| formula | symmetry | theory | interstitial electron count per f.u. |
|---|---|---|---|
| Ca3Mg2Au3 | P63/mcm | r²SCAN | 0.02 |